DFT results

formula & symmetry & method & theoretical band gap [eV] \\
\hline
GeOSe & C2 & r2SCAN+rVV10 & 1.90 \\